Computed values

Compound, Symmetry, Method, Remark, Result
NiCu2, P-3m1, EAM (force field), -, atomic volume 11.6 Å³ per atom
"amorphous Al–La–O (36 at.% Al, 4 at.% La and 60 at.% O)", -, r2SCAN+rVV10, a learned potential made the glass, gravimetric density 3.648 g/cm³; Young's modulus 143.664 GPa; mean coordination of the cations 4.833; bond length averaged over all bonds 1.919 Å; ΔEf -3.291 eV/atom
tetragonal Ni4Pd4Pt, "I4/mmm, No. 139", r²SCAN, -, magnetization 0.50 T; spin polarization at EF -78 %
monoclinic C10H8N4O14SYb2, "C2/c, No. 15", r2SCAN+rVV10, -, electron effective mass along b 39 m_e
rhombohedral BiCd2HfO6, "R3, No. 146", r²SCAN, -, avg. Bader charge (Bi) 2.22 e; avg. Bader charge (Cd) 1.31 e; avg. Bader charge (Hf) 2.71 e; avg. Bader charge (O) -1.26 e
rhombohedral Cu3Hf2Pd3, "R32, No. 155", r²SCAN, -, N(EF) 0.45 per eV per atom
orthorhombic C6H3I3, "P212121, No. 19", r2SCAN+rVV10, -, formation energy relative to the convex hull 263 meV atom⁻¹; E_coh 4.62 eV/atom; volumetric mass density 3.45 g/cm³; formation energy with SOC 0.187 eV/atom
tetragonal In4Pd, "I4/mmm, No. 139", r²SCAN, -, bare Drude plasma energy 7.25 eV; lowest plasmon energy 11.46 eV; plasmonic FOM (−Re ε/Im ε) at 633 nm 1.1; αs (opaque sample) 21 %; daylight transmission at 10 nm thickness 21 %; hyperbolic bandwidth 0.00 eV